Calculated properties

beta-NaFeO2-type magnesium silicon nitride by DFT (r2SCAN) => E_nonpolar − E_polar 267 meV atom⁻¹